Simulation summary

Within r2SCAN, NbW$_2$MoB$_4$ in #38 is found to have a closest B–B contact distance of 1.85 angstrom, a NN W–B separation of 2.32 angstrom, a NN Mo–B separation of 2.34 angstrom and a NN Nb–B separation of 2.35 angstrom.

Within PBEsol, PdIn in #62 is found to have an optical reflectivity at a wavelength of 589 nm of 53.18 %, a real part of the complex refractive index at 589 nm of 2.006, an Im(ñ) at 589 nm of 2.847, a real part of the complex refractive index at 193 nm of 1.371 and an Im(ñ) at 193 nm of 1.927.

Fr$_2$KMoCl$_6$ in #225 was studied in r2SCAN+U+rVV10, where its largest on-site spin moment (sphere-integrated) equals 2.14 Bohr magnetons.

Ti$_3$NbMn$_6$Al$_2$ in #156 was studied in r2SCAN, where its theoretical density equals 5.87 g/cc, its E$_{coh}$ equals 4.13 eV per atom and its electronic density of states at the Fermi level N(E$_F$) equals 0.76 per eV per atom.

triiron tetrasulfide in #2 was studied in r2SCAN, where its DOS at the Fermi level equals 0.33 per eV per atom.

Within PET-OMAD-S (machine-learned potential), KIrSe$_2$ in #166 is found to have an elastic constant C$_{44}$ of 28.18 GPa, a VRH Poisson's ratio of 0.276, a polycrystalline longitudinal elastic wave velocity v$_l$ of 3.795 km s⁻¹, a shear sound speed (polycrystalline) of 2.111 km s⁻¹ and a Θ$_D$ (elastic) of 249.1 K.

Within PBEsol+D3(BJ), the (100) surface of CuAl2AsSe2 in I-4m2 (7.9 Å film) (remark: doubtful: it includes the strain energy of another functional's geometry) is found to have a surface energy σ of 0.93 J/m2.

V$_3$MoGa$_2$C$_2$ in #156 was studied in r2SCAN, where its zz component of the Mo electric-field-gradient tensor in its principal axis system equals 2.53 ×10²¹ V/m², its molybdenum electric field gradient (EFG) asymmetry parameter equals 0.00, its magnitude of the Mo quadrupole coupling constant equals 1.35 MHz and its highest Mo NQR frequency equals 0.404 MHz.

Within r2SCAN, Ti$_3$VMo in #11 is found to have a DOS at the Fermi level of 0.97 per eV per atom.

Within r2SCAN, the (001) surface plane of CaAl$_2$Se$_2$S$_2$ in #66 (top layer half a plane of Ca, then Se) is found to have a surface energy σ of 0.38 J/m2.

Within r2SCAN, ordered Sr$_{0.5}$Ca$_{0.5}$GaN in #99 is found to have an unscreened Drude plasma energy of 3.67 eV, a smallest principal Drude plasma energy ħω_p of 1.94 eV, an energy of the lowest plasmon mode of 12.44 eV, a threshold photon energy ħω_ib for interband absorption of 0.68 eV, a fraction of incident sunlight absorbed by an opaque specimen of 57 % and a daylight transmittance of a 10 nm film of 59 %.

Within r2SCAN, Ti5GaAs2 in I4/mcm is found to have a wavelength of the dip in R(λ) of 410 nm and a reflectivity at the dip wavelength of 39 %.

Within r2SCAN, SrMg$_2$Ge in #129 is found to have an imaginary dielectric function ε$_2$ (interband only) at 0.5 eV of 11, an imaginary dielectric function ε$_2$ (interband only) at 0.75 eV of 15, an imaginary dielectric function ε$_2$ (interband only) at 1 eV of 12, an imaginary dielectric function ε$_2$ (interband only) at 1.25 eV of 17, an imaginary dielectric function ε$_2$ (interband only) at 1.5 eV of 14 and an imaginary dielectric function ε$_2$ (interband only) at 2 eV of 23.

rhombohedral diantimony triselenide was studied in optB86b-vdW, where its theoretical density equals 5.89 g/cc and its formation energy with respect to competing phases equals -42 meV/atom. As measured, Sb2Se3 (orthorhombic, Pnma) has a density of 5.81 g/cm³ (298 K).

Within r2SCAN + SOC, Ru2MnSn in P4/mmm is found to have an orbital moment of Ru for c-axis magnetisation of 0.031 Bohr magnetons.

Within r2SCAN, Ag2Bi2PdO6 in C2/m is found to have a m$_e$* (13° from [101]) of 0.46 m0, a m$_e$* (9° from [10$\bar{1}$]) of 0.83 m0 and an effective mass of electrons along the crystallographic b axis of 1.6 m0.

The 193Ir Mössbauer spectrum of K3CaIr2O9 in P63/mmc was studied in r2SCAN, where its Ir IS vs. Ir metal equals 1.31 mm/s.

Within r2SCAN, Sr$_3$Au$_3$Ge$_2$ in #63 is found to have a NN Au–Ge separation of 2.57 angstrom and a NN Sr–Au separation of 3.19 angstrom.

Within r2SCAN, CaRuIn$_4$ in #51 is found to have a bare plasma frequency ω$_{pl}$ of 3.32 eV, a v$_F$,rms of 4.08 ×10⁵ m/s, a ρλ of 20.1 ×10⁻¹⁶ Ω m², a min. plasma freq. of 2.55 eV, a max. plasma freq. of 4.09 eV and a ρλ along the most favorable axis of 14.2 ×10⁻¹⁶ Ω m².

Within r2SCAN+U, ordered Ba$_{0.25}$Sr$_{0.75}$MnO$_3$ in #164 (remark: without LO-TO splitting) is found to have a highest optical phonon frequency at Γ of 800 cm⁻¹.

Within LDA, the (100) surface plane of ordered Ni$_2$Ge$_{0.5}$Si$_{0.5}$ in #31 (7.5 Å film) is found to have a density of states N(E) averaged over approximately E$_F$ ± 0.2 eV of 0.666 states/eV per atom.

Y$_3$PtAg$_2$In$_3$ in #189 was studied in r2SCAN, where its imaginary dielectric function ε$_2$ (interband only) at 3 eV equals 10 and its imaginary dielectric function ε$_2$ (interband only) at 5 eV equals 7.6.

Cd-site Co in sphalerite-type cadmium(II) telluride (in the growth that favours it most) was studied in r2SCAN+rVV10 with HSE06 band edges, where its formation energy at the VBM for charge state 0 equals 0.49 eV and its formation energy at the VBM for charge state -1 equals 1.92 eV.

Within Eliashberg theory (on r2SCAN's linear response, with PBEsol's spin-orbit correction), CoTe5 in P-3m1 (spin-orbit: if heavy) is found to have a T$_c$ (isotropic Migdal–Eliashberg) of 2.3 K, an anisotropic Eliashberg T$_c$ (r2SCAN, with any spin-orbit correction) of 2.3 K, a total EPC strength of 0.75, an Allen-Dynes logarithmic average frequency ω$_{ln}$ (r2SCAN, any SOC correction included) of 7.0 meV, a r2SCAN electronic specific heat coefficient γ, including any spin-orbit correction of 9.02 mJ/(mol K²) and a clean-limit London penetration depth (r2SCAN, with any spin-orbit correction) of 108 nm.

CsLu$_7$S$_{11}$ in #64 (on the r2SCAN+rVV10 structure) was studied in CAM-B3LYP, where its calculated direct gap E$_g$^dir equals 5.66 eV.

Within HSE06, Ag$_2$CdSiSe$_3$Te in #8 (-1.5% biaxial strain in the (100) plane) is found to have a lowest zone-center optical phonon frequency (negative if imaginary) of 31.40 cm⁻¹.

La$_2$MoO$_6$ in #4 (no spin) was studied in r2SCAN, where its theoretical density equals 6.97 g/cc and its E$_{coh}$ equals 6.44 eV per atom.

Within r2SCAN, Hf$_2$Cu/AlP (110) is found to have an interface energy of 0.13 J/m2.

Within r2SCAN, PtVO$_4$ in #109 is found to have an in-plane (ab) hole effective mass of 2.7 m0 and a m$_h$* (∥ c) of 3.5 m0.

Within r2SCAN, YTi2Ga4 in I4/mmm is found to have a real permittivity ε′ at 633 nm of 4.2 and an imaginary relative permittivity (2nk) at 633 nm of 21.

ScIrIn$_5$ in #123 was studied in r2SCAN, where its orbital-resolved DOS at E$_F$ for Sc 3d (eV⁻¹ per Sc atom) equals 0.58, its orbital-resolved DOS at E$_F$ for Ir 5d (eV⁻¹ per Ir atom) equals 0.35, its orbital-resolved DOS at E$_F$ for In 5s (eV⁻¹ per In atom) equals 0.047 and its orbital-resolved DOS at E$_F$ for In 5p (eV⁻¹ per In atom) equals 0.20.

ZrIr3 on GaN(000-1) was studied in r2SCAN with HSE06 band edges (remark: this method failed its lab check), where its Schottky barrier Φ$_n$ equals 2.26 eV and its Schottky barrier Φ$_p$ equals 0.89 eV.